Calculations on the (211) facet of Pd4P (I422, tetragonal) with RPBE yield an energy of CH4's fragments side by side in RPBE of 0.81 eV.